DFT results

Calculations on free carriers (electrons) in beta-TeO3 with PBEsol on HSE06 bands yield a conductivity mass at 300 K (a) of 0.60 m_e and a conductivity mass at 300 K (c) of 0.43 m_e.